Calculated properties

crystal  space group  method  ΔE(VB1–VB2) [eV]
RbNdSe₂  R3̄m  r²SCAN+rVV10  0.00
C₁₆H₁₅ClN₄O₂  P1̄  r²SCAN+rVV10  0.18